Calculated properties

Task: estimate the r2SCAN+U result for HfTi3O5 (Cc).
Answer: cell volume 409.0 Å³, number of atoms in the cell 36 and volume per atom 11.36 Å³

Q: What does DFT-HSE06 give for tetragonal TiNbCu (P4/nmm)?
A: The cell volume (6 atoms) is 93.16 Å³.

Q: What does DFT (LDA) give for tetragonal PbSe2 (lead diselenide) (P4_2/mnm)?
A: The cell volume is 180.7 Å³ and the number of formula units Z is 2.

Q: What does MEAM (force field) give for tetragonal Fe3Co2Mn (P4/mmm)?
A: The cell volume is 70.52 Å³ and the number of formula units Z is 1.

Q: What does r2SCAN+U+rVV10 give for trigonal MgNi(OH)2Cl2 (P3m1)?
A: The cell volume (Z = 1) is 98.56 Å³.

Task: estimate the DFT-HSE06 result for monoclinic Be2Zn3CdSe2Te4 (C2).
Answer: cell volume (24 atoms) 615.0 Å³

Q: What does DFT (LDA) give for CdCuSi (F-43m)?
A: The cell volume is 201.6 Å³, the number of formula units Z is 4 and the volume per atom is 16.80 Å³.

Q: What does DFT (LDA) give for tetragonal FrTl2TaO4 (I-42m)?
A: The cell volume (16 atoms) is 339.0 Å³.

Task: estimate the DFT-r2SCAN result for tetragonal LuGaGe2 (P4/mmm).
Answer: cell volume 74.92 Å³ and number of atoms in the cell 4

Task: estimate the r2SCAN0 result for monoclinic gallium oxide.
Answer: cell volume 205.6 Å³ and number of formula units Z 4

Q: What does r2SCAN+rVV10 give for rhombohedral Rb3Bi3SnS8 (R-3m)?
A: The cell volume (hexagonal axes) is 1322 Å³, the number of atoms in the cell is 45 and the volume per atom is 29.37 Å³.

Q: What does optB88-vdW give for alpha-AlF3 (R-3c)?
A: The cell volume (hexagonal axes) is 257.0 Å³ and the number of formula units Z is 6.